{"compound": "WRh3 on top of SiGe(001)", "method": "DFT (r2SCAN)", "interfacial energy per unit area (γ_int) [J m-2]": -0.42}
{"compound": "Ba2PtH6", "space_group": "Cmce", "system": "electron transport", "method": "r2SCAN+SOC", "thermoelectric power at 300 K and a carrier density of 1e+18 cm⁻³ [uV/K]": -533, "thermoelectric power at 300 K and a carrier density of 1e+19 cm⁻³ [uV/K]": -338, "thermoelectric power at 300 K and a carrier density of 1e+20 cm⁻³ [uV/K]": -160, "thermoelectric power at 300 K and a carrier density of 1e+21 cm⁻³ [uV/K]": -55}
{"compound": "NiP4", "space_group": "P21/c", "method": "DFT (r2SCAN)", "resistivity × MFP, worst axis [×10⁻¹⁶ Ω m²]": 20.4}
{"compound": "Sr2AuP2", "space_group": "C2/m", "method": "r2SCAN+rVV10", "reflectance (λ = 450 nm) [%]": 37, "reflectance (λ = 550 nm) [%]": 37, "reflectance (λ = 633 nm) [%]": 35, "reflectance (λ = 650 nm) [%]": 35}
{"compound": "Fe3Pt", "space_group": "Fm-3m", "method": "DFT (r2SCAN)", "ε″ (interband, 0.5 eV)": 97, "ε″ (interband, 0.75 eV)": 56, "ε″ (interband, 1 eV)": 28, "ε″ (interband, 1.25 eV)": 25, "ε″ (interband, 1.5 eV)": 26, "ε″ (interband, 2 eV)": 16}
{"compound": "InGa2Te3", "space_group": "C2/m", "method": "PET-OMAD-S+D3(BJ) (machine-learned potential)", "V/N [Å³ per atom]": 29}
{"compound": "Rb2LiAlCl6", "space_group": "Fm-3m", "method": "r2SCAN+rVV10", "CBM effective mass [mₑ]": 0.57}
{"compound": "Fm-3m Al(110)/I41/a AgTcO4(112)", "method": "r2SCAN+rVV10", "remark": "this method failed a lab check: work of separation", "W_sep [J m-2]": 3.68}
{"compound": "Cu2HgGeTeSe3", "space_group": "Cm", "system": "T = 300 K", "method": "r2SCAN+rVV10", "median mean free path of heat carriers [nm]": 49, "v_median of heat-carrying phonons [km/s]": 1.7, "median phonon scattering time for heat-carrying modes [ps]": 25}
{"compound": "amorphous Hf0.5Si0.5O1.22N0.52/GaN gate stack", "method": "DFT (r2SCAN)", "remark": "a learned potential made the glass", "insulator density [g/cm^3]": 6.018, "high-frequency dielectric constant of the insulator": 3.731}
{"compound": "C3H5N7O7", "space_group": "Pc", "method": "r2SCAN+rVV10", "m* of holes at 6° from the c-axis [mₑ]": 10, "hole mass along the b-axis [mₑ]": 22, "hole effective mass m_h* at 6° from the (100) normal [mₑ]": 25}
{"compound": "beta1-Cu3Al", "space_group": "Fm-3m", "system": "+2% biaxial strain in the (111) plane, other dimensions held", "method": "DFT (PBEsol)", "remark": "without LO-TO splitting", "highest-frequency Γ mode without LO–TO splitting [cm-1]": 292}